Calculated properties

r2SCAN+rVV10 run on CuCoIn2Se5 (space group Pm) finished: mean atomic volume = 24.1 Å3/atom
r2SCAN+rVV10 run on NiPtF₂ (space group R3̄m, no. 166) finished: mean atomic volume = 14.2 Å3/atom